First-principles data

Compound & Space group & Method & Result \\
\hline
trigonal NbCoTe$_2$ & P3m1 & r2SCAN+rVV10 & Te 5p PDOS per atom integrated over occupied states 4.3; occupied Te 5p band center relative to the valence band maximum -3.29 eV \\
Ca8Mg2Al & Imm2 & r2SCAN & lightness (L*) 84; CIE a* 0.00; CIE 1976 b* coordinate 1; C* 1 \\
triclinic Al$_7$Ga$_8$ScMnMg$_7$O$_{32}$ & P1 & r2SCAN & crystal density 4.59 g/cm3; energy above the lowest-energy combination of other phases 20 meV per atom \\
rhombohedral NbAlMg$_2$O$_6$ & R3 & r2SCAN & cell volume per atom 10 Å3/atom \\